Simulation summary

At the HSE06 level, trigonal Al₄NAsSb₂ (P3m1) (constrained to the Ga₄NAsSb₂ lattice) shows a density of states within about 0.2 eV of the Fermi level of 0.103 states/eV per atom.